Calculated properties

vdW-DF3-opt1 run on Ba1 Bi2 S4 (#166) finished: conventional cell volume (hexagonal axes) = 572.5 Å³, number of formula units Z = 3, volume per atom = 27.26 Å³
PET-OMAD-S+D3(BJ) (machine-learned potential) run on Ga1 In1 S2 (#160) finished: conventional cell volume (hexagonal axes, 12 atoms) = 266.9 Å³, volume per atom = 22.24 Å³